Simulation summary

We ran r2SCAN+rVV10, from the optical spectrum on NbMoC in No. 43 and found that its intraband plasma frequency is 4.14 eV.

We ran r2SCAN, from the optical spectrum on Sn6ON7 in No. 160 and found that its intraband plasma frequency is 2.96 eV.

When ScHf3N4 in Cmmm is calculated with r2SCAN, from the optical spectrum, the intraband plasma frequency is 7.50 eV.

We ran r2SCAN, from the optical spectrum on Cs3Au7 in No. 2 and found that its intraband plasma frequency is 5.57 eV.

We ran r2SCAN, from the optical spectrum on Cs8Sb in No. 87 and found that its intraband plasma frequency is 1.78 eV.

We ran r2SCAN, from the optical spectrum on Mg2CoH6 in No. 186 and found that its intraband plasma frequency is 3.16 eV.

When Zr2GeTe in P63/mmc is calculated with r2SCAN, from the optical spectrum, the intraband plasma frequency is 2.69 eV.